With DFT (LDA), we obtain for SiTeS (I2_12_12_1) a volume of the unit cell (Z = 4) of 313.4 Å³ and a volume per atom of 26.12 Å³.

With hybrid DFT (HSE06), we obtain for GaAl3Pt4Ge4 (P-43m) a volume of the unit cell of 208.8 Å³ and a number of formula units Z of 1.

With r²SCAN+rVV10, we obtain for GeBrF (P2_1/m) a cell volume of 137.8 Å³ and a number of atoms in the cell of 6.

Calculations on CdI2-type platinum(IV) selenide with PBE+D3(BJ) yield a cell volume V of 59.36 Å³ and a number of formula units Z of 1.

With DFT (PBEsol), we obtain for AgLi3 (Cmmm) a unit-cell volume (8 atoms) of 130.4 Å³.

With DFT (LDA), we obtain for NiCoRu (P3m1) a volume of the unit cell of 67.81 Å³ and a number of atoms in the cell of 6.

Calculations on mu-Fe6Ta7 with DFT (r2SCAN) yield a cell volume (hexagonal axes) of 578.4 Å³ and a number of formula units Z of 3.

With hybrid DFT (HSE06), we obtain for Ta4AlGe (I422) a unit cell volume (Z = 2) of 201.9 Å³.

With MACE-MPA-0 (machine-learned potential), we obtain for Hf2CO (R-3m) a unit cell volume (hexagonal axes, 12 atoms) of 146.3 Å³.

With DFT (r2SCAN), we obtain for Na2ZnMgF6 (Fm-3m) a volume of the conventional unit cell of 487.1 Å³, a number of formula units Z of 4 and a volume per atom of 12.18 Å³.

Calculations on MoVB2 (Amm2) with r²SCAN+rVV10 yield a unit cell volume of 76.96 Å³, a number of atoms in the cell of 8 and a volume per atom of 9.620 Å³.

With DFT (r2SCAN), we obtain for ScPtCuIn (F-43m) a conventional cell volume of 271.0 Å³, a number of formula units Z of 4 and a volume per atom of 16.94 Å³.

Calculations on TiZrN2 (P4/mmm) with PET-MAD-S 1.6 (machine-learned potential) yield a cell volume of 43.99 Å³ and a number of formula units Z of 1.

With PET-MAD-S 1.6+D3(BJ) (machine-learned potential), we obtain for Hg4MgSSeTe3 (Cm) a unit cell volume of 618.9 Å³, a number of atoms in the cell of 20 and a volume per atom of 30.95 Å³.

With HSE06+D3(BJ), we obtain for ZrHfAl4N4 (P2/m) a unit cell volume of 110.5 Å³, a number of formula units Z of 1 and a volume per atom of 11.05 Å³.

Calculations on Al2Pd5Ce (I4/mmm) with DFT (r2SCAN) yield a cell volume V (16 atoms) of 259.4 Å³ and a volume per atom of 16.21 Å³.

With hybrid DFT (HSE06), we obtain for AlTi2O5 (C2/m) a unit-cell volume (32 atoms) of 346.2 Å³.

Calculations on GaKPH (P3m1) with rMS-RPBEl yield a unit-cell volume of 85.38 Å³, a number of formula units Z of 1 and a volume per atom of 21.34 Å³.

With DFT (r2SCAN), we obtain for IrMnYGe2 (I-4m2) a cell volume V (Z = 2) of 174.9 Å³.

Calculations on LaSH (P4/nmm) with DFT (PBE) yield a unit cell volume (6 atoms) of 109.1 Å³.

Calculations on SnZrSrBaO6 (P4/nmm) with SevenNet-0+D3(BJ) (machine-learned potential) yield a unit cell volume (Z = 2) of 288.2 Å³ and a volume per atom of 14.41 Å³.

Calculations on WSi (Cmmm) with DFT (PBE) yield a cell volume of 58.51 Å³ and a number of atoms in the cell of 4.

Calculations on SrPbO3 (Imma) with DFT (PBEsol) yield a volume of the conventional unit cell (20 atoms) of 296.8 Å³ and a volume per atom of 14.84 Å³.

With DFT (r2SCAN), we obtain for PtCuSbS2 (Cmc2_1) a unit cell volume (Z = 4) of 382.6 Å³ and a volume per atom of 19.13 Å³.

Calculations on LaCd5 (P6/mmm) with DFT (PBEsol) yield a conventional cell volume (6 atoms) of 140.2 Å³.

Calculations on FrBH4 (F-43m) with DFT (r2SCAN) yield a unit cell volume of 422.2 Å³ and a number of atoms in the cell of 24.

With DFT (r2SCAN), we obtain for Al5In2AsP6 (Cm) a cell volume (Z = 2) of 622.1 Å³ and a volume per atom of 22.22 Å³.

With DFT (r2SCAN), we obtain for LuFe4Sn (F-43m) a unit-cell volume of 375.8 Å³ and a number of formula units Z of 4.

Calculations on Al2AgTi (P4/mmm) with DFT (PBE) yield a unit cell volume (Z = 1) of 65.04 Å³.

Calculations on MoWSe3Te (P3m1) with PBE+D3(BJ) yield a volume of the unit cell of 124.9 Å³, a number of atoms in the cell of 6 and a volume per atom of 20.82 Å³.

Calculations on MoBaCsF6 (Imma) with r²SCAN+U yield a conventional cell volume of 728.6 Å³ and a number of formula units Z of 4.

Calculations on CaSiCl6 (Fm-3m) with hybrid DFT (HSE06) yield a unit-cell volume of 969.2 Å³, a number of formula units Z of 4 and a volume per atom of 30.29 Å³.